Simulation summary

SrBi2O6 (P-31m) was studied in r2SCAN meta-GGA, where its cell volume (Z = 1) equals 144.5 Å³ and its volume per atom equals 16.05 Å³.

ordered BaLaAgSe0.5S2.5 (Cm, No. 8) was studied in DFT (PBEsol), where its cell volume V equals 622.3 Å³, its number of atoms in the cell equals 24 and its volume per atom equals 25.93 Å³.

Within r2SCAN meta-GGA, double perovskite Ba2CdWO6 is found to have a volume of the unit cell (Z = 4) of 588.8 Å³.

Within optB88-vdW, CdSe (P42/mnm, No. 136) is found to have a cell volume V of 248.1 Å³ and a number of atoms in the cell of 8.

Within r²SCAN+rVV10, AgBSe2 (C2/c, No. 15) is found to have a unit cell volume (Z = 4) of 314.9 Å³.

Within r2SCAN meta-GGA, MoAl (Fd-3m, No. 227) is found to have a unit cell volume (Z = 8) of 238.3 Å³.

Cd3PClI2 (Pm, No. 6) was studied in DFT (PBEsol), where its volume of the unit cell (Z = 1) equals 236.5 Å³.

Within DFT (PBEsol), Sc2GaN3 (Pmmn) is found to have a unit cell volume of 127.5 Å³, a number of formula units Z of 2 and a volume per atom of 10.62 Å³.

Sn2Nb2O5 (P21/c, No. 14) was studied in r²SCAN+rVV10, where its volume of the conventional unit cell (Z = 8) equals 1102 Å³ and its volume per atom equals 15.31 Å³.

Within optB86b-vdW, LiAuI4 (P21/c, No. 14) is found to have a cell volume V (12 atoms) of 415.6 Å³ and a volume per atom of 34.63 Å³.

ZnNi3B4O10 (P1, No. 1) was studied in r²SCAN+U, where its unit-cell volume (Z = 1) equals 169.6 Å³.

CoPt2Cu (Pmmm, No. 47) was studied in DFT (PBE), where its unit cell volume (4 atoms) equals 54.79 Å³ and its volume per atom equals 13.70 Å³.

Within PET-OMat-S (machine-learned potential), rock-salt MgO is found to have a cell volume (8 atoms) of 77.13 Å³.

Within PET-OMat-S (machine-learned potential), ordered Cu4Sn0.5Ge0.5 (P422, No. 89) is found to have a volume of the conventional unit cell of 145.0 Å³ and a number of atoms in the cell of 10.

ZrNb7 (R-3m, No. 166) was studied in r2SCAN meta-GGA, where its volume of the unit cell (hexagonal axes) equals 891.4 Å³ and its number of atoms in the cell equals 48.

Mg2CdS2Te (Cmc21, No. 36) was studied in PET-OMat-S (machine-learned potential), where its unit cell volume equals 650.9 Å³ and its number of atoms in the cell equals 24.